Simulation summary

At the r2SCAN level, tetragonal Co$_3$Hf$_2$Y in P4/mmm, tetragonal shows a magnetic moment per atom of 0.38 μB per atom. According to r2SCAN+U, monoclinic FeSe$_2$O$_6$ in P2$_1$/c, monoclinic has a magnetic moment per atom of 0.44 μB per atom. According to PBEsol, orthorhombic GaFe$_3$N in Cmcm, orthorhombic has a magnetic moment per atom of 0.88 μB per atom. According to r2SCAN, tetragonal CdSc$_2$H$_2$ in I4/mmm, tetragonal has a magnetic moment per atom of 0.00 μB per atom. According to BLYP, Mn3CuAl4 in Pmmm (+2.4% biaxial strain in the (001) plane) has a magnetic moment per atom of 0.67 μB per atom. According to r2SCAN+rVV10, monoclinic Cu$_2$KP$_2$S$_6$ in C2/m, monoclinic has a magnetic moment per atom of 0.00 μB per atom. According to r2SCAN+rVV10, monoclinic NbTl$_2$Br$_2$Cl$_4$ in C2/m, monoclinic has a magnetic moment per atom of 0.00 μB per atom. At the r2SCAN level, cubic FeTcTi$_2$ in Fm$\bar{3}$m, cubic shows a magnetic moment per atom of 0.12 μB per atom. At the r2SCAN level, trigonal Sn$_2$CuCoSc$_2$ in P3m1, trigonal shows a magnetic moment per atom of 0.00 μB per atom. According to optPBE-vdW, tetragonal Al$_2$Rh$_3$Fe in P4/mmm, tetragonal (+3% uniaxial strain along [100]) has a magnetic moment per atom of 0.68 μB per atom. According to r2SCAN+rVV10, monoclinic Ga$_3$CuZr$_2$ in Cm, monoclinic has a magnetic moment per atom of 0.00 μB per atom. According to r2SCAN, orthorhombic Au$_2$Sr$_2$O$_7$ in Imma, orthorhombic has a magnetic moment per atom of 0.00 μB per atom. At the rMS-RPBEl level, tetragonal Ga$_4$Fe$_3$Mn in P4/mmm, tetragonal shows a magnetic moment per atom of 0.49 μB per atom. At the r2SCAN level, Hf32C31 in Pm-3m shows a magnetic moment per atom of 0.00 μB per atom. According to r2SCAN, tetragonal GaCo$_6$V in P4/mmm, tetragonal has a magnetic moment per atom of 0.84 μB per atom. According to r2SCAN, CuCoZnGa in F-43m has a magnetic moment per atom of 0.36 μB per atom. According to WC, tetragonal AlCuCo$_2$ in I4/mmm, tetragonal has a magnetic moment per atom of 0.52 μB per atom. At the r2SCAN+rVV10 level, monoclinic Sn$_2$Na$_3$GeP$_3$ in Cm, monoclinic shows a magnetic moment per atom of 0.00 μB per atom. According to r2SCAN+U+rVV10, trigonal VRbSbI$_6$ in P312, trigonal has a magnetic moment per atom of 0.00 μB per atom. At the r2SCAN+rVV10 level, rhombohedral SnSbTeSI in R$\bar{3}$m, rhombohedral shows a magnetic moment per atom of 0.00 μB per atom. At the r2SCAN level, orthorhombic Os$_2$Mg$_3$P$_2$ in Cmcm, orthorhombic shows a magnetic moment per atom of 0.00 μB per atom. At the r2SCAN level, Ba6AuIn2N in P21/c shows a magnetic moment per atom of 0.20 μB per atom. At the r2SCAN level, monoclinic Er$_2$Ba$_2$O$_5$ in C2/m, monoclinic (+2.25% biaxial strain in the (010) plane) shows a magnetic moment per atom of 0.67 μB per atom. According to r2SCAN, monoclinic RuLa$_4$Ca in P2$_1$/m, monoclinic has a magnetic moment per atom of 0.05 μB per atom. At the r2SCAN+rVV10 level, rhombohedral CdHgBr$_4$ in R$\bar{3}$m, rhombohedral shows a magnetic moment per atom of 0.00 μB per atom. According to r2SCAN, orthorhombic VIn$_3$O$_7$ in Cmcm, orthorhombic has a magnetic moment per atom of 0.00 μB per atom. At the PBEsol level, Sc2MoS in R-3m shows a magnetic moment per atom of 0.14 μB per atom. According to r2SCAN, monoclinic ZnAg$_3$F$_6$ in P2$_1$/c, monoclinic (remark: the magnetic order is undecided) has a magnetic moment per atom of 0.10 μB per atom. According to r2SCAN, tetragonal Cr$_2$SrAs$_2$ in I4/mmm, tetragonal has a magnetic moment per atom of 0.00 μB per atom. At the r2SCAN level, orthorhombic PtY$_3$ in Cmcm, orthorhombic shows a magnetic moment per atom of 0.34 μB per atom. At the r2SCAN+U+rVV10 level, trigonal Cr$_2$KCs$_3$Br$_9$ in P$\bar{3}$m1, trigonal shows a magnetic moment per atom of 0.47 μB per atom. According to HSEsol, Cs2Pt3Se4 in Fmmm has a magnetic moment per atom of 0.00 μB per atom.